Simulation summary

According to r²SCAN, CoCr2Rh9 (P4/mmm, tetragonal) has a Co quadrupolar coupling magnitude of 39.3 MHz and a highest nuclear quadrupole resonance frequency of cobalt of 8.42 MHz. According to r2SCAN+rVV10, CsCuTe (C2/m) has a Cu quadrupolar coupling magnitude of 48.8 MHz, a highest nuclear quadrupole resonance frequency of copper of 24.5 MHz, a principal component of the electric field gradient at the tellurium site of -14.4 ×10²¹ V/m² and a quadrupole asymmetry parameter for tellurium of 0.67. At the r2SCAN+rVV10 level, Ba2Ga2InSb4 (C2/m, monoclinic) shows an In quadrupolar coupling magnitude of 66.9 MHz, a highest nuclear quadrupole resonance frequency of indium of 11.1 MHz, a principal component of the electric field gradient at the gallium site of -2.81 ×10²¹ V/m², a quadrupole asymmetry parameter for gallium of 0.96, a Ga quadrupolar coupling magnitude of 11.6 MHz and a highest nuclear quadrupole resonance frequency of gallium of 6.63 MHz. At the r²SCAN level, Sc3ZrN3 (I-43m) shows a Zr quadrupolar coupling magnitude of 19.3 MHz, a highest nuclear quadrupole resonance frequency of zirconium of 5.79 MHz, a principal component of the electric field gradient at the nitrogen site of -0.93 ×10²¹ V/m², a quadrupole asymmetry parameter for nitrogen of 0.23, a N quadrupolar coupling magnitude of 0.458 MHz and a highest nuclear quadrupole resonance frequency of nitrogen of 0.370 MHz. According to r²SCAN, Co3Si7Sr (R-3c, rhombohedral) has a Co quadrupolar coupling magnitude of 56.9 MHz and a highest nuclear quadrupole resonance frequency of cobalt of 12.0 MHz. According to r²SCAN, Cr2Na2NpS6 (C2/m, monoclinic) has a Cr quadrupolar coupling magnitude of 2.78 MHz and a highest nuclear quadrupole resonance frequency of chromium of 1.43 MHz. According to r2SCAN+U, BiCu2O6Ru (C2/c, monoclinic) has a Cu quadrupolar coupling magnitude of 75.9 MHz, a highest nuclear quadrupole resonance frequency of copper of 39.3 MHz, a principal component of the electric field gradient at the ruthenium site of 3.99 ×10²¹ V/m², a quadrupole asymmetry parameter for ruthenium of 0.07, a Ru quadrupolar coupling magnitude of 44.4 MHz and a highest nuclear quadrupole resonance frequency of ruthenium of 13.3 MHz. According to r2SCAN+U, Ca3Ge3Mo2O12 (Ia-3d, cubic) has a Ge quadrupolar coupling magnitude of 19.8 MHz, a highest nuclear quadrupole resonance frequency of germanium of 3.30 MHz, a principal component of the electric field gradient at the molybdenum site of 1.01 ×10²¹ V/m², a quadrupole asymmetry parameter for molybdenum of 0.00, a Mo quadrupolar coupling magnitude of 0.538 MHz and a highest nuclear quadrupole resonance frequency of molybdenum of 0.161 MHz.